Simulation summary

Holes in Ga2Al4O9 in P-3c1 was studied in r2SCAN + spin-orbit coupling, where its maximum power factor divided by relaxation time at room temperature equals 19 ×10¹⁰ W/(m K² s) and its maximum power factor divided by relaxation time at 600 K equals 29 ×10¹⁰ W/(m K² s).

Within HSE06 + spin-orbit coupling, electrons in Ba2Si3O8 in P21/c is found to have a maximum power factor divided by relaxation time at room temperature of 2.8 ×10¹⁰ W/(m K² s), a maximum power factor divided by relaxation time at 600 K of 7.9 ×10¹⁰ W/(m K² s) and a maximum power factor divided by relaxation time at 900 K of 12 ×10¹⁰ W/(m K² s).

Within HSE06 + spin-orbit coupling, mobile electrons in Cl$_3$La$_2$N in Ibam is found to have a maximum PF/τ at room temperature with a Seebeck coefficient of at least 100 μV/K in magnitude of 8.4 ×10¹⁰ W/(m K² s).

Mobile electrons in β-AlCaF$_5$ was studied in HSE06 + spin-orbit coupling, where its maximum power factor divided by relaxation time at room temperature equals 3.1 ×10¹⁰ W/(m K² s), its maximum power factor divided by relaxation time at 600 K equals 8.9 ×10¹⁰ W/(m K² s) and its maximum power factor divided by relaxation time at 900 K equals 17 ×10¹⁰ W/(m K² s).

Electrons in YScIn2O6 in R3 was studied in r2SCAN + spin-orbit coupling, where its maximum power factor divided by relaxation time at room temperature equals 2.6 ×10¹⁰ W/(m K² s), its maximum power factor divided by relaxation time at 600 K equals 7.2 ×10¹⁰ W/(m K² s) and its maximum power factor divided by relaxation time at 900 K equals 13 ×10¹⁰ W/(m K² s).

Holes in beta-SSn was studied in r2SCAN + spin-orbit coupling (remark: The undoped crystal's own electrons and holes change the coefficient by 10 μV/K or more up to 10¹⁸ per cm³ at 600 K and up to 10¹⁹ at 900 K, and the second set's often at heavier doping and lower temperature too. Those values hang on the gap, and on giving electrons and holes the same relaxation time. r2SCAN usually makes a gap too narrow. HSE06 gives these bands a gap of 0.55 eV), where its maximum power factor divided by relaxation time at room temperature equals 7.2 ×10¹⁰ W/(m K² s), its maximum power factor divided by relaxation time at 600 K equals 22 ×10¹⁰ W/(m K² s) and its maximum power factor divided by relaxation time at 900 K equals 41 ×10¹⁰ W/(m K² s).

Within r2SCAN + spin-orbit coupling, mobile electrons in Bi$_2$O$_6$TiZn in Cm is found to have a maximum PF/τ at room temperature with a Seebeck coefficient of at least 100 μV/K in magnitude of 2.7 ×10¹⁰ W/(m K² s) and a maximum PF/τ at 600 K with a Seebeck coefficient of at least 100 μV/K in magnitude of 7.2 ×10¹⁰ W/(m K² s).

Within r2SCAN + spin-orbit coupling, electrons in ScAlF6 in Fm-3m (remark: The electrons are so heavy that they may hop rather than move in bands, which the calculation assumes) is found to have a maximum power factor divided by relaxation time at room temperature of 15 ×10¹⁰ W/(m K² s), a maximum power factor divided by relaxation time at 600 K of 12 ×10¹⁰ W/(m K² s) and a maximum power factor divided by relaxation time at 900 K of 9.2 ×10¹⁰ W/(m K² s).

Within r2SCAN + spin-orbit coupling, mobile electrons in CCaO$_3$ in P321 is found to have a maximum power factor divided by relaxation time at room temperature of 7.9 ×10¹⁰ W/(m K² s), a maximum power factor divided by relaxation time at 600 K of 19 ×10¹⁰ W/(m K² s) and a maximum power factor divided by relaxation time at 900 K of 23 ×10¹⁰ W/(m K² s).

Mobile electrons in vacancy-ordered double perovskite Cs$_2$I$_6$Te was studied in HSE06 + spin-orbit coupling, where its maximum power factor divided by relaxation time at room temperature equals 8.7 ×10¹⁰ W/(m K² s), its maximum power factor divided by relaxation time at 600 K equals 22 ×10¹⁰ W/(m K² s) and its maximum power factor divided by relaxation time at 900 K equals 34 ×10¹⁰ W/(m K² s).

Within r2SCAN + spin-orbit coupling, holes in AgO$_7$Se$_2$Ta in Cmcm (remark: The holes are so heavy that they may hop rather than move in bands, which the calculation assumes) is found to have a maximum power factor divided by relaxation time at room temperature of 6.7 ×10¹⁰ W/(m K² s), a maximum power factor divided by relaxation time at 600 K of 6.3 ×10¹⁰ W/(m K² s) and a maximum power factor divided by relaxation time at 900 K of 4.9 ×10¹⁰ W/(m K² s).

Within r2SCAN + spin-orbit coupling, holes in Cs3CdH5 in I4/mcm is found to have a maximum power factor divided by relaxation time at room temperature of 3.7 ×10¹⁰ W/(m K² s), a maximum power factor divided by relaxation time at 600 K of 9.9 ×10¹⁰ W/(m K² s) and a maximum power factor divided by relaxation time at 900 K of 15 ×10¹⁰ W/(m K² s).

Within r2SCAN + spin-orbit coupling, holes in P-Cu$_2$S$_4$W is found to have a maximum power factor divided by relaxation time at room temperature of 18 ×10¹⁰ W/(m K² s), a maximum power factor divided by relaxation time at 600 K of 41 ×10¹⁰ W/(m K² s) and a maximum power factor divided by relaxation time at 900 K of 56 ×10¹⁰ W/(m K² s).

Within r2SCAN + spin-orbit coupling, mobile electrons in BaO$_5$Y$_2$Zn in Pnma is found to have a maximum power factor divided by relaxation time at room temperature of 7.8 ×10¹⁰ W/(m K² s), a maximum power factor divided by relaxation time at 600 K of 17 ×10¹⁰ W/(m K² s) and a maximum power factor divided by relaxation time at 900 K of 23 ×10¹⁰ W/(m K² s).